formula & space group & case & functional & remark & substitution energy [eV] \\
\hline
CuInGeO4 & Cc & Ga substituting for Ge, 1 in 4 & r2SCAN+rVV10 & - & -0.5 \\
CaCd2 & P63/mmc & W substituting for Ca, 1 in 12 & PET-OMAD-S (machine-learned potential) & - & 5.0 \\
diplatinum silicide & P31m & Sc atom occupying a Pt lattice site (Sc_{Pt}) (4-fold site), 1 out of 18 & DFT-HSE06 & doubtful: it includes the strain energy of another functional's geometry & 0.5 \\
D022 titanium trialuminide & - & In atom occupying a Ti lattice site (In_{Ti}), 1 out of 16 & DFT-r2SCAN & - & 3.1 \\
KNaMg2Bi2 & P4mm & Te substituting for Bi (site 1 of 2), 1 in 8 & AM05 & - & -0.4 \\
ScGaAlN3 & Cmc21 & Y substituting for Sc, 1 in 4 & PET-OMat-S+D3(BJ) (machine-learned potential) & - & 0.7 \\
GeSb4STe6 & P-3m1 & Hf atom occupying a Sb lattice site (Hf_{Sb}) (next to 6 Te), 1 out of 12 & PET-OMat-S (machine-learned potential) & doubtful: it includes the strain energy of another functional's geometry & -1.6 \\
δ-Pd2Al3 & P-3m1 & Co atom occupying a Pd lattice site (Co_{Pd}), 1 out of 18 & DFT-PBEsol & - & 0.8 \\
Cu3In & I4/mmm & Pd atom occupying a Cu lattice site (Pd_{Cu}) (site 2 of 2), 1 out of 24 & DFT-PBEsol & - & -0.8 \\
Mg3Ag2Ga9 & C2/m & Pb atom occupying an Ag lattice site (Pb_{Ag}), 1 out of 4 & r2SCAN-L & doubtful: it includes the strain energy of another functional's geometry & 1.2 \\
CdHg2SSe2 & Cm & Cl atom occupying a S lattice site (Cl_{S}), 1 out of 6 & PET-OMat-S (machine-learned potential) & - & -0.9 \\
FeAl3Si2 & Pbcn & As substituting for Si, 1 in 8 & MACE-MPA-0 (machine-learned potential) & - & 0.2 \\
MgZn3Ga2 & Immm & In substituting for Mg, 1 in 6 & DFT-HSE06 & - & 0.9 \\
TaNi2Te3 & - & Co atom occupying a Ni lattice site (Co_{Ni}) (9-fold site) in a sheet, 1 out of 12 & DFT-r2SCAN & - & 0.6 \\
CaLa4Te5 & I4/m & P atom occupying a Te lattice site (P_{Te}) (next to 1 Ca and 5 La), 1 out of 15 & DFT (LDA) & doubtful: it includes the strain energy of another functional's geometry & -0.2 \\
HfTi4N4 & I4/m & Pb substituting for Ti, 1 in 16 & DFT-PBEsol & - & 7.7 \\
ZrTe & P-6m2 & Ti substituting for Zr, 1 in 18 & SG4 & doubtful: it includes the strain energy of another functional's geometry & 0.7 \\
Ga2Al2As3Sb & Cm & Te atom occupying a Sb lattice site (Te_{Sb}) (site 2 of 2), 1 out of 6 & DFT-HSE06 & doubtful: it includes the strain energy of another functional's geometry & 0.6 \\
HfTaVSi6 & P2 & Sc atom occupying a Ta lattice site (Sc_{Ta}), 1 out of 4 & DFT-HSE06 & - & 0.9 \\
SrYF5 & C2/c & Cl atom occupying a F lattice site (Cl_{F}) (2-fold site), 1 out of 20 & DFT-HSE06 & - & 2.9 \\
Pt9Pd2Sb & P4/mmm & Au atom occupying a Pd lattice site (Au_{Pd}), 1 out of 8 & DFT-r2SCAN & - & 0.3 \\
terbium hexaboride & Pm-3m & La atom occupying a Tb lattice site (La_{Tb}), 1 out of 4 & DFT-r2SCAN & doubtful: the cells may be in different spin or electronic states, so their differences needn't come from the stated change & -1.4 \\
Cs2GeSb2 & C2/c & Sn atom occupying a Ge lattice site (Sn_{Ge}), 1 out of 6 & DFT-r2SCAN & - & -0.3 \\
Ti4P3 & I-43d & As atom occupying a P lattice site (As_{P}), 1 out of 12 & r2SCAN+SOC & - & 0.7 \\